Crystal & Space group & Functional & Remark & Result \\
\hline
orthorhombic ordered Ba$_{0.5}$Sr$_{0.5}$ZrO$_3$ & Imm2, No. 44 & GGA-PBE & doubtful: the cell may not be fully relaxed & volume of the conventional unit cell 298.2 Å³; number of atoms in the cell 20 \\
tetragonal Zn$_3$Si$_2$P$_2$Se$_4$ & I$\bar{4}$2d, No. 122 & r²SCAN & - & volume of the conventional unit cell 946.4 Å³; number of atoms in the cell 44 \\
orthorhombic Ba$_2$SmInSe$_5$ & Cmc2$_1$, No. 36 & GGA-PBEsol & - & unit cell volume (Z = 4) 1053 Å³; volume per atom 29.24 Å³ \\
rhombohedral YScCCl$_2$ & R3m, No. 160 & r²SCAN+rVV10 & - & cell volume V (hexagonal axes) 297.3 Å³; number of atoms in the cell 15 \\
hexagonal YbCuAs & P6$_3$/mmc, No. 194 & r²SCAN & - & cell volume V 114.2 Å³; number of formula units Z 2 \\
tetragonal ZrMo$_5$C$_6$ & P4/mmm, No. 123 & PET-MAD-S 1.6 (machine-learned potential) & - & cell volume 129.2 Å³; number of atoms in the cell 12; volume per atom 10.76 Å³ \\
tetragonal MgPd$_2$Ag & P4/mmm, No. 123 & LDA & - & unit cell volume 59.95 Å³; number of formula units Z 1; volume per atom 14.99 Å³ \\
GaScN2 & R-3m & PET-OMAD-S (machine-learned potential) & - & cell volume (hexagonal axes) 123.3 Å³; number of atoms in the cell 12 \\
triclinic In$_2$TiS$_5$ & P$\bar{1}$, No. 2 & r²SCAN+rVV10 & - & volume of the conventional unit cell (Z = 2) 355.2 Å³; volume per atom 22.20 Å³ \\
HgSnAs2 & I-42d & LDA & - & conventional cell volume 437.1 Å³; number of formula units Z 4 \\
tetragonal MnCo$_4$Ga$_5$ & P4/mmm, No. 123 & r²SCAN & - & unit-cell volume 120.7 Å³; number of atoms in the cell 10 \\
tetragonal MnRh$_2$Al$_3$ & P4/mmm, No. 123 & MS1 & - & volume of the conventional unit cell (Z = 1) 78.15 Å³ \\
orthorhombic HfTiB$_2$ & Pmc2$_1$, No. 26 & PET-OMat-S (machine-learned potential) & - & volume of the conventional unit cell 94.82 Å³; number of formula units Z 2 \\
trigonal Pt$_2$ZnGa$_2$ & P$\bar{3}$m1, No. 164 & rev-vdW-DF2 & - & unit cell volume (Z = 1) 82.13 Å³ \\
tetragonal Cs$_2$BiCuCl$_6$ & P4/mmm, No. 123 & HSEsol & - & volume of the conventional unit cell 284.9 Å³; number of formula units Z 1; volume per atom 28.49 Å³ \\
tetragonal Hf$_3$V$_2$C$_3$N$_2$ & I4/mmm, No. 139 & HSE & - & unit cell volume 216.8 Å³; number of atoms in the cell 20 \\
tetragonal SnGe$_4$Pb & I$\bar{4}$m2, No. 119 & PET-OMAD-S (machine-learned potential) & - & unit cell volume 331.1 Å³; number of formula units Z 2; volume per atom 27.59 Å³ \\
Mg4VSbAs6 & No. 8 & r²SCAN & - & cell volume (Z = 2) 630.9 Å³; volume per atom 26.29 Å³ \\
tetragonal SiO$_2$ & I4$_1$/amd, No. 141 & BKS (force field) & - & volume of the conventional unit cell 98.37 Å³; number of atoms in the cell 12 \\
triclinic I$_8$BrCl$_3$ & P1, No. 1 & PET-OMat-S+D3(BJ) (machine-learned potential) & - & conventional cell volume (Z = 1) 452.6 Å³ \\
cubic LaAg$_2$In & Fm$\bar{3}$m, No. 225 & OFR2 & - & unit cell volume (16 atoms) 361.7 Å³; volume per atom 22.61 Å³ \\
tetragonal ordered RbBr$_{0.5}$I$_{0.5}$ & P4/mmm, No. 123 & revPBE & - & unit cell volume 180.2 Å³; number of atoms in the cell 4; volume per atom 45.05 Å³ \\
triclinic Ba$_4$Sn$_3$PbS$_8$ & P1, No. 1 & GGA-PBE & - & volume of the unit cell 492.9 Å³; number of formula units Z 1 \\
cubic Mg$_2$CdWTe$_6$ & Fm$\bar{3}$m, No. 225 & PET-OMAD-S (machine-learned potential) & - & volume of the unit cell 1296 Å³; number of atoms in the cell 40 \\
triclinic C$_{12}$H$_{24}$P$_2$Te$_2$ & P$\bar{1}$, No. 2 & r²SCAN+D3(BJ) & doubtful: the cells may differ in a second way, such as a distortion that only some of them made, so their differences needn't come from the stated change & volume of the unit cell 399.9 Å³; number of atoms in the cell 40 \\
monoclinic Sb$_2$SeTe$_2$ & C2/m, No. 12 & HSE06+D3(BJ) & - & cell volume 287.4 Å³; number of atoms in the cell 10 \\
rhombohedral Zr$_3$Fe$_5$Co$_3$Al & R3m, No. 160 & r²SCAN & - & cell volume V (hexagonal axes, Z = 3) 504.7 Å³; volume per atom 14.02 Å³ \\
CrIn2SbO8 & Cmmm & r²SCAN & - & volume of the conventional unit cell (24 atoms) 279.7 Å³ \\
MgNbOsIr & F-43m & r²SCAN & - & unit cell volume 245.4 Å³; number of formula units Z 4; volume per atom 15.34 Å³ \\
monoclinic ordered BiSbS$_{1.5}$Te$_{1.5}$ & Cm, No. 8 & SevenNet-0+D3(BJ) (machine-learned potential) & - & unit cell volume (20 atoms) 561.7 Å³; volume per atom 28.09 Å³ \\
cubic K$_3$RbNa$_4$S$_4$ & P$\bar{4}$3m, No. 215 & GGA-PBEsol & - & unit cell volume 347.2 Å³; number of formula units Z 1 \\
zircon-type TmVO$_4$ & - & r²SCAN & - & unit cell volume 307.0 Å³; number of atoms in the cell 24; volume per atom 12.79 Å³ \\